First-principles data

At the r²SCAN+rVV10 level, Al₂Cs₂Ge₂Ir₈MgSc₃ (I4/mmm) shows a unit cell volume (Z = 2) of 685.4 Å³ and a volume per atom of 19.04 Å³.
According to HSE, AgCu₃O₈Sc₄ (R3̄m) has a unit cell volume (hexagonal axes) of 631.2 Å³ and a number of formula units Z of 3.
At the GGA-PBEsol level, Al₂Pd₅Y (I4/mmm) shows a unit cell volume of 246.5 Å³ and a number of formula units Z of 2.
According to r²SCAN, HgLiNaO₂ (P3m1) has a unit cell volume (Z = 1) of 63.15 Å³ and a volume per atom of 12.63 Å³.